First-principles data

According to r2SCAN meta-GGA, cubic LiAg3HfS4 (space group P-43m, No. 215) has an electron density of states mass of 0.35 m_e, an effective density of conduction states at 300 K of 5.1e+18 per cm³, a distance to the next conduction band of 1.01 eV, a hole mass of 0.87 m_e, a hole density of states mass of 2.0 m_e and an effective density of valence states at 300 K of 7.3e+19 per cm³.
At the MACE-MPA-0+D3(BJ) (machine-learned potential) level, a 2D sheet of monoclinic ordered InSe0.75S0.25 (space group Pm, No. 6) (1 layer) shows a cleavage energy of 0.29 J/m2.
At the r2SCAN meta-GGA level, Aurivillius-phase SrBi2Nb2O9 (space group Cmc2_1, No. 36) shows a static dielectric constant of 95.6. Experimentally, SrBi2Nb2O9 (Cmc21) has a static permittivity of 190 (ceramic, 298 K, small-signal, approximate).
According to r2SCAN meta-GGA, monoclinic Ta3NbW (space group C2/m, No. 12) has a mean Bader basin volume (Ta) of 17.0 Å³, a mean Bader basin volume (Nb) of 16.4 Å³ and a mean Bader basin volume (W) of 20.2 Å³.
According to r2SCAN+rVV10, tetragonal Ga2AsP(001) [zincblende (100)]/cubic CuBr(100), coincidence cell 2 has a work of separation of 1.32 J/m², a shortest distance across of 2.19 Å and an interface dipole of 0.42 eV.
According to r2SCAN meta-GGA, Ca6Si2SO (space group C2/m) has an electron effective mass of 0.26 m_e.
According to r2SCAN+rVV10, Pnma SrZnO2(100) on P63mc Al4SiC4(10-10) has a work of separation of 1.86 J/m², a shortest distance across of 1.73 Å and an interface dipole of -0.67 eV.
According to HSE06 hybrid DFT, rhombohedral TlCaSeI (space group R3m, No. 160) has a calculated least direct gap of 3.11 eV, a calculated band gap with spin-orbit coupling of 2.47 eV and a calculated least direct gap with spin-orbit coupling of 2.87 eV.
According to r2SCAN meta-GGA, Na5Gd4Si4O16F (space group I-4) has an energy above hull of 0.0 meV/atom, a cohesive energy of 6.04 eV/atom and a density of 5.06 g/cm³.
At the r2SCAN meta-GGA level, orthorhombic YFeCo (space group Imma, No. 74) shows a states at the Fermi level per eV per atom of its element (Y 4d) of 0.33, a states at the Fermi level per eV per atom of its element (Fe 3d) of 0.44 and a states at the Fermi level per eV per atom of its element (Co 3d) of 0.46.
According to r2SCAN meta-GGA, rhombohedral Y2Rh3Zn (space group R-3m, No. 166) has a bulk modulus of 139 GPa.
According to HSE06 hybrid DFT, a samarium dopant on a strontium site in orthorhombic SrSnO3 (space group Imma, No. 74) (remark: further charges may be stable; The perfect crystal gains by a distortion that a defect or a carrier set off in another calculation, so it is probably unstable at 0 K, and these numbers are for the undistorted form; 4f levels left out) has a transition level above valence band (+1/0) of 3.45 eV and a transition level below conduction band (+1/0) of 0.02 eV.